Calculated properties

crystal; space group; method; energy offset ΔE to the next same-spin valence band [eV]
triclinic Fe2Li8Mn2O11; P1; r2SCAN+U; 0.04
monoclinic La2O6PdRh; C2/m; r²SCAN; 0.02